{"formula": "TaPd10Cu4", "sg": "Immm", "xc": "r2SCAN", "cell volume (Z = 2) [Å³]": 426.6, "volume per atom [Å³]": 14.22}
{"formula": "KCrP2Se3S4", "sg": "C2", "xc": "r2SCAN+rVV10", "unit cell volume (Z = 2) [Å³]": 552.0}
{"formula": "NaMg2", "sg": "Cmcm", "xc": "PET-OMAD-S (machine-learned potential)", "unit-cell volume (12 atoms) [Å³]": 304.8}
{"formula": "Zr3S2Se4", "sg": "P3m1", "xc": "r2SCAN+rVV10", "unit cell volume [Å³]": 222.2, "number of atoms in the cell": 9}
{"formula": "Pd3Cu2", "sg": "R-3m", "xc": "EAM (force field)", "unit cell volume (hexagonal axes, Z = 3) [Å³]": 207.4}
{"formula": "perovskite Ti3AlC", "xc": "LDA", "unit cell volume [Å³]": 69.50, "number of atoms in the cell": 5, "volume per atom [Å³]": 13.90}
{"formula": "MnRhNi6", "sg": "Fmmm", "xc": "PBEsol", "unit cell volume (Z = 4) [Å³]": 355.2, "volume per atom [Å³]": 11.10}
{"formula": "Mn2NiAuSb2", "sg": "P-4m2", "xc": "r2SCAN", "unit cell volume [Å³]": 116.9, "number of atoms in the cell": 6}
{"formula": "Cs2SrPbF6", "sg": "Pc", "xc": "r2SCAN", "conventional cell volume [Å³]": 435.4, "number of atoms in the cell": 20, "volume per atom [Å³]": 21.77}
{"formula": "ScTeSe", "sg": "Cm", "xc": "MS-B86bl", "unit-cell volume (Z = 4) [Å³]": 346.2}
{"formula": "Ag2VO4", "sg": "C2/m", "xc": "r2SCAN", "cell volume (Z = 4) [Å³]": 380.5, "volume per atom [Å³]": 13.59}
{"formula": "Pb2SrS3", "sg": "Immm", "xc": "PET-MAD-S 1.6 (machine-learned potential)", "volume of the conventional unit cell (Z = 2) [Å³]": 325.3}